According to DFT (PBE), MnAgF4 (R-3) has a density ρ of 4.25 g/cm^3, a ΔE vs. competing phases of 38 meV per atom and a cohesion energy of 3.78 eV per atom.

At the DFT (PBE) level, LaRaLiTe3 (Cmcm) shows a V/N of 36 Å^3/atom.

At the DFT (PBE) level, fluorite-type Ga2Pt (-3% equibiaxial strain in (110), other strain components zero) shows a N(E) within ~0.2 eV of EF of 0.351 states/eV per atom, a mean Fermi velocity ⟨vF⟩ of 11.14 10⁵ m/s and an average in-plane normal stress (+ tensile, − compressive) of -8.892 GPa.

At the DFT (r2SCAN) level, AlYN2 (P4/nmm) shows a calculated direct band gap of 0.775 eV.

According to MACE-MPA-0+D3(BJ) (machine-learned potential), a sheet of Ga4N3Cl3 (Cm) (1 layer) has a cleavage energy Ecl of 0.3 J/m^2.

According to r2SCAN with independent particles and r2SCAN's gap, MgSnP2 (I-42d) has an independent-particle electronic dielectric constant of 8.62 and a spread of the absorption onset energy E_onset between polarisations of 0.08 eV.

At the DFT (PBEsol) level, In3PSb2 (Imm2) shows an incompressibility of 49 GPa.

According to PET-OMAD-S (machine-learned potential), K4ClF3 (Pm-3m) has a transverse acoustic velocity vT in polycrystalline form of 2.491 km/s and an elastic Debye temperature θD of 291.1 K.

At the DFT (PBEsol) level, MoNb2CN2 (P-6m2) (remark: doubtful) shows a phonon resistivity ρph parallel to c at T = 300 K of 137.5 μΩ cm.

At the DFT (r2SCAN) level, OsCoO4 (Cmmm) shows a V/N of 10 Å^3/atom.

According to r2SCAN+U, Sr2VWO6 (P21/c) has a density ρ of 6.82 g/cm^3 and a ΔE vs. competing phases of -18 meV per atom.

According to DFT (PBEsol), rocksalt RbF (Fm-3m) has a calculated direct band gap of 5.744 eV. In experiments on RbF (Fm-3m), the band gap is 10.0 eV (cubic NaCl).

According to HSE06+D3, HgBr2 (I-42d) has a calculated lowest direct bandgap of 2.63 eV, a density ρ of 6.24 g/cm^3 and a ΔE vs. competing phases of 28 meV per atom. Measurements on HgBr2 (Cmc21) find a band gap of 3.5 eV (end member of Hg(Br,I)2 series). Measurements on HgBr2 (rhombic, Cmc21) find a density of 6.05 g/cm³.

According to DFT (PBE), neutral V_{Se} (site 1 of 4) in Zn5SSe4 (Cm) (30-atom supercell, referenced to the pure elements) has a formation energy E_f of 3.4 eV.

At the DFT (PBEsol) level, hcp Ti ((0001) biaxial strain, ε = -1.6%) shows an out-of-plane strain ε⊥ for the (0001) orientation of 1.436 %.

At the DFT (PBE) level, FeCuS2 (I-42d) shows a density ρ of 4.24 g/cm^3, a ΔE vs. competing phases of 24 meV per atom, a cohesion energy of 4.01 eV per atom and a density of states at the Fermi level of 0.13 per eV per atom. In experiments on it, the density is 4.2 g/cm³.